DFT results

Q: What does GGA-PBEsol give for a (100)-oriented surface of Co-Pt-Ni compound Co5Pt4Ni4 in I4/m, tetragonal (9.2 Å thick film)?
A: The net magnetization is 1.1 μB per atom.

Task: estimate the r²SCAN result for PuFeGeH2 in Cmcm, orthorhombic.
Answer: net magnetization 0.0 μB per atom

Q: What does GGA-PBEsol give for LiMg4Cu4Ge4 in P-43m?
A: The net magnetization is 0.0 μB per atom.

Task: estimate the TM result for Y2Mn2FeCoGe4 in C222, orthorhombic.
Answer: net magnetization 0.8 μB per atom

Task: estimate the r²SCAN result for Co3Pt2Ni3 in R3m.
Answer: net magnetization 1.0 μB per atom

Task: estimate the r²SCAN result for MnIrSi in Pnma.
Answer: net magnetization 0.0 μB per atom

Q: What does HSE give for lead gallium oxide (PbGa2O4) in Ama2, orthorhombic?
A: The net magnetization is 0.0 μB per atom.

Task: estimate the r²SCAN result for MgZrO3 (magnesium zirconate) in R3c, rhombohedral.
Answer: net magnetization 0.0 μB per atom

Q: What does r2SCAN+U give for Tl2NiGeO5 in P1, triclinic (remark: the magnetic order is undecided)?
A: The net magnetization is 0.1 μB per atom.

Q: What does HSEsol give for WTi2S5Te in P3m1, trigonal?
A: The net magnetization is 0.1 μB per atom.

Task: estimate the r²SCAN result for the Ca-Mn-Zn compound Ca4Mn3Zn in Pmm2, orthorhombic.
Answer: net magnetization 1.5 μB per atom

Q: What does r²SCAN give for double perovskite barium zinc tungstate?
A: The net magnetization is 0.0 μB per atom.

Q: What does r2SCAN+rVV10 give for Tl2UTe2Br2 in P-1?
A: The net magnetization is 0.0 μB per atom.

Task: estimate the r2SCAN+rVV10 result for silver lead telluride (Ag2PbTe3) in Immm, orthorhombic.
Answer: net magnetization 0.0 μB per atom

Task: estimate the r²SCAN result for BaSr2Ge3O9 in P-1, triclinic.
Answer: net magnetization 0.0 μB per atom

Q: What does r²SCAN give for Fe4Pt5Cu in P4/mmm?
A: The net magnetization is 1.4 μB per atom.

Q: What does r2SCAN+rVV10 give for silver hafnium iodide (Ag2HfI6) in Fdd2, orthorhombic?
A: The net magnetization is 0.0 μB per atom.

Q: What does HSE give for MoBr4 (molybdenum tetrabromide) in C2/m, monoclinic?
A: The net magnetization is 0.2 μB per atom.

Task: estimate the r²SCAN result for the Ti-Cr-Ir compound TiCr2Ir3 in P4/mmm, tetragonal.
Answer: net magnetization 0.0 μB per atom

Task: estimate the r²SCAN result for lithium barium copper fluoride (Li4BaCu3F12) in Im-3, cubic.
Answer: net magnetization 0.1 μB per atom

Q: What does rMS-RPBEl give for VH4O2Br2 in C2/m, monoclinic (remark: not the ground state)?
A: The net magnetization is 0.3 μB per atom.

Task: estimate the optB88-vdW result for the Pd-Ti-In compound Pd2TiIn in Fm-3m, cubic.
Answer: net magnetization 0.0 μB per atom

Task: estimate the r2SCAN+rVV10 result for zinc manganese indium selenide (ZnMnIn4Se8) in P-4, tetragonal.
Answer: net magnetization 0.0 μB per atom

Task: estimate the r2SCAN+U result for LiMnCrTi3(PO4)6 in R3, rhombohedral.
Answer: net magnetization 0.1 μB per atom

Q: What does BLYP give for the Pr-Ni compound PrNi5 in P6/mmm, hexagonal (remark: 4f moments left out)?
A: The net magnetization is 0.2 μB per atom.

Q: What does r²SCAN give for titanium nickel ruthenium boride (Ti9Ni2Ru18B8) in P4/mbm, tetragonal?
A: The net magnetization is 0.1 μB per atom.

Task: estimate the r²SCAN result for yttrium manganese boride (YMn3B2) in P6/mmm, hexagonal.
Answer: net magnetization 1.1 μB per atom

Q: What does r²SCAN give for Ca2MoCuN2 in Pmmm (remark: doubtful: two programs disagree under PBEsol)?
A: The net magnetization is 0.4 μB per atom.

Task: estimate the GGA-PBEsol result for YFe2GeSi in I4mm, tetragonal ((001) biaxial strain, ε∥ = +1.5%, ε⊥ = 0).
Answer: net magnetization 0.0 μB per atom

Task: estimate the BEEF-vdW result for the Rh-Cu-Ni-Al compound Rh6CuNiAl4 in I4/mmm, tetragonal (biaxially strained by +2.4% in the (001) plane).
Answer: net magnetization 0.1 μB per atom

Q: What does r²SCAN give for layered perovskite distrontium ruthenate in I4/mmm, tetragonal?
A: The net magnetization is 0.3 μB per atom.

Task: estimate the GGA-PBEsol result for Sc2MgO in R-3m.
Answer: net magnetization 0.0 μB per atom